{"formula": "intermetallic LiSrBi", "sg": "Pnma", "xc": "r2SCAN+rVV10", "ρ_calc [g/cc]": 5.88, "energy above the lowest-energy combination of other phases [meV atom⁻¹]": -84, "cohesive energy (E_coh) [eV atom⁻¹]": 3.05}
{"formula": "AgTcF7 (silver technetium fluoride)", "sg": "P-1", "xc": "r2SCAN+rVV10", "ρ_calc [g/cc]": 4.49, "cohesive energy (E_coh) [eV atom⁻¹]": 3.74}